{"compound": "NiAs-type RhBi", "method": "DFT (PBE)", "volume of the unit cell [Å³]": 86.36, "number of atoms in the cell": 4}
{"compound": "NaLi2Sb", "space_group": "Amm2", "method": "r2SCAN meta-GGA", "volume of the unit cell [Å³]": 242.7, "number of formula units Z": 2}
{"compound": "Hg2WTe2O8", "space_group": "P-1", "method": "HSE06 hybrid DFT", "volume of the unit cell (Z = 2) [Å³]": 532.2}
{"compound": "Ni3N", "space_group": "P6322, #182", "method": "r2SCAN meta-GGA", "volume of the unit cell (8 atoms) [Å³]": 76.79, "volume per atom [Å³]": 9.598}